Simulation summary

Re2V5B8 (space group Immm) by GGA-PBE -> modulus of rigidity 216 GPa, modulus of elasticity 523 GPa
IrPt2O6 (space group C2/m) by r²SCAN -> D_calc 11.21 g/cc, formation energy ΔEcp relative to the most competing phases 44 meV/atom, cohesive energy per atom 4.64 eV atom⁻¹
EuNaBO3 (space group C2/c) by r²SCAN -> computed bandgap 0.2 eV
Hg2Ba2O3I2 (space group C2/m) by LDA -> D_calc 7.33 g/cc
BaLaMgRuO6 (space group R3) by r²SCAN -> computed bandgap 1.2 eV
niobium(IV) oxychloride (space group Fddd) by r2SCAN+rVV10 -> net spin moment 0.0 μB/atom
WMoSi4 (space group P4/mmm) by r²SCAN -> formation energy per atom -0.4 eV atom⁻¹
molybdenum(IV) oxide, two-dimensional (2D) nanosheet by PBE0@PBE -> computed bandgap 2.4 eV
Y2Sc3In2N7 (space group R3m), +1% biaxial strain in the (0001) plane, other dimensions held by GGA-PBEsol -> reciprocal of the direction-averaged inverse hole effective mass 0.427 m0, energy relative to the unstrained structure 3.481 meV/atom, direction-averaged in-plane stress σip (positive for tension) 4.542 GPa
dirhodium phosphide (space group Fm-3m) by GGA-PBEsol -> net spin moment 0.0 μB/atom
InKBr2 (space group P-3m1), neutral Br self-interstitial, 36-atom cell, μi = μi(pure element) by PET-OMat-S (machine-learned potential) -> formation energy -0.4 eV
W4S5Se3 (space group P1) by LDA (remark: doubtful: it includes the strain energy of another functional's geometry) -> energy measured from that of the Cm ordering with an unlike-pair fraction of 45% -2.079 meV/atom